Computed values

According to r²SCAN, tetragonal Pd15SnY4 (No. 123) has a volume-normalized absorption cross section of a small nanosphere in water (400–700 nm) of 10 μm²/μm³ and a volume-normalized absorption cross section of a small nanosphere in water (700–1350 nm) of 5.6 μm²/μm³.

At the r2SCAN+rVV10 level, orthorhombic BaCuSbSn (No. 63) shows a volume-normalized absorption cross section of a small nanosphere in water (400–700 nm) of 20 μm²/μm³ and a volume-normalized absorption cross section of a small nanosphere in water (700–1350 nm) of 6.6 μm²/μm³.